| Crystal | Space group | Theory | Result |
|---|---|---|---|
| Bi3Rh4Sr2 | Cmce | r²SCAN | unit-cell volume 799.9 Å³; number of atoms in the cell 36 |
| Mn2Ag2Si2O7 | Ama2 | PBE+U | unit-cell volume 729.6 Å³; number of formula units Z 4 |
| K6CsO2 | P-31m | r²SCAN+rVV10 | unit-cell volume 496.3 Å³; number of formula units Z 1; volume per atom 55.14 Å³ |
| NaMgBO3 | C2/c | r²SCAN | unit-cell volume (24 atoms) 237.4 Å³ |